With r2SCAN+rVV10, we obtain for Ir(111) [Fm-3m] on top of SrMg2N2(0001) [P-3m1] a shortest distance across of 1.93 Å and an interface dipole of 2.52 eV.
Calculations on a Ti3Nb electrode on a-HfO2 with r2SCAN with HSE06 band edges (remark: a learned potential made the glass; doubtful) yield a hole barrier of 4.252 eV.
Calculations on Cd4ZnS4Te (I-4m2) with Stillinger-Weber (force field) yield a volume of 25.3 Å³/atom.
Calculations on BaPdGe (P213) with HSE06 yield a theoretical band gap of 0.00 eV.
With MACE-MPA-0 (machine-learned potential), we obtain for NbCo3Si2 (P4/mmm) a volume of 11.9 Å³/atom.
With r2SCAN+rVV10, we obtain for CsCuZn2Cl6 (C2/c) a theoretical least direct gap of 2.74 eV.
With r2SCAN+U, we obtain for Np2O2Cl5 (C2/m) a site moments (Np) of 2.16 μB and a site moments (O) of -0.16 μB.
With r2SCAN, we obtain for VFe4AlSi2 (R-3m) (at 600 K) a frequency below which heat is carried (50%) of 204 cm-1 and a frequency below which heat is carried (90%) of 307 cm-1.
With PBEsol, we obtain for Hf2TiAg (P4/mmm) a lowest optical phonon at the zone centre (negative if imaginary) of 90.78 cm⁻¹, a resistivity from phonons at 300 K (in the basal plane) of 44.32 μΩ cm, a resistivity from phonons at 300 K (along c) of 99.32 μΩ cm, an electron-phonon coupling constant λ of 0.624 and an electrons' mean free path at 300 K of 3.324 nm.
Calculations on RbCuZrTe3 (P21/m) with HSE06 yield a lattice thermal conductivity along a at 300 K by the Boltzmann equation in HSE06 of 0.43 W/(m K), a lattice thermal conductivity along b at 300 K by the Boltzmann equation in HSE06 of 1.41 W/(m K), a lattice thermal conductivity along c at 300 K by the Boltzmann equation in HSE06 of 0.44 W/(m K), a free path beyond which half of the heat is carried at 300 K by the Boltzmann equation in HSE06 of 8.8 nm, a mean lattice thermal conductivity with one isotope of each element at 300 K by the Boltzmann equation in HSE06 of 0.80 W/(m K) and a share of the heat-carrying phonons' scattering that is by four-phonon collisions at 300 K by the Boltzmann equation in HSE06 of 15.9 %.
With HSE06, we obtain for LiBeSb (F-43m) a theoretical least direct gap of 2.63 eV and a theoretical band gap with spin-orbit coupling of 1.30 eV.
Calculations on ZrAuAl (Pnma) with r2SCAN yield a states at Fermi level with spin-orbit coupling of 0.44 per eV per atom.
With r2SCAN, we obtain for Ba2PtAuZn6 (Fm-3m) a spin polarisation at Fermi level of 28 %.
With HSE06, we obtain for FeO(O2)(SO4) (P-1) a theoretical gap of one spin of 2.11 eV.
Calculations on Ge4Sn2S4TeSe (Cm) (-1.5% biaxial strain in the (001) plane, other dimensions held) with PBEsol yield a lowest optical phonon at the zone centre (negative if imaginary) of 44.03 cm⁻¹.
Calculations on Au2NiAg3In2 (C222) with r2SCAN yield a theoretical band gap of 0.00 eV.
Calculations on Sc3ZnAl2 (P4/mmm) with HISS yield a density of states within about 0.4 eV of the Fermi level of 0.374 states/eV per atom.
With TM, we obtain for In2TaNbO8 (P2) an energy of mixing from InTaO4 and InNbO4 in the P2/c structure of 0.034 meV/atom.
Calculations on free holes in Sr2PdTiO6 (I4/m) with r2SCAN + SOC (remark: The undoped crystal's own electrons and holes change the coefficient by 10 μV/K or more up to 10¹⁸ per cm³ at 600 K and up to 10¹⁹ at 900 K, and the second set's often at heavier doping and lower temperature too. Those values, of which some even have their sign reversed, hang on the gap, and on giving electrons and holes the same relaxation time. r2SCAN usually makes a gap too narrow. HSE06 gives these bands a gap of 2.27 eV) yield a Seebeck coefficient at 300 K (doping 1e+18 per cm³) of 735 μV/K, a Seebeck coefficient at 300 K (doping 1e+19 per cm³) of 537 μV/K, a Seebeck coefficient at 300 K (doping 1e+20 per cm³) of 343 μV/K and a Seebeck coefficient at 300 K (doping 1e+21 per cm³) of 166 μV/K.
Calculations on TiAl (Fd-3m) with SevenNet-0 (machine-learned potential) yield a lowest optical phonon at the zone centre (negative if imaginary) of 147.5 cm⁻¹.
With r2SCAN, we obtain for V2MoCr3 (Cmmm) a states at the Fermi level of 0.71 per eV per atom.
Calculations on Fe3Ga (Immm) with r2SCAN yield a log moment slope with log volume of 0.64 and a hydrostatic bulk modulus of 158 GPa.
With r2SCAN, we obtain for HoPt2In (P63/mmc) an interband ε2 (3 eV) of 9.9 and an interband ε2 (5 eV) of 7.7.
With r2SCAN+U+rVV10, we obtain for Co5MnO12 (C2/m) an energy above hull of 183 meV/atom and a density of 5.02 g/cm³.